crystal  space group  method  Frohlich mass (hole) [m_e]  Frohlich mass (electron) [m_e]
CdIn₂SiAs₄  I4̄2m, No. 121  r2SCAN  0.41  0.049
ordered GaSb₀.₅As₀.₅  I4̄2d, No. 122  r2SCAN  0.33  0.040
lead tin telluride Pb₇SnTe₈  Fm3̄m, No. 225  r2SCAN  0.073  0.15
PbSbO₂I  Cmcm, No. 63  r2SCAN  1.1  0.37
Zn₂InPN₄  Pmn2₁, No. 31  r2SCAN  1.4  0.27